DFT results

DFT (r2SCAN) run on orthorhombic Fe13Ge3 in #38 finished: calculated band gap Eg = 0.0 eV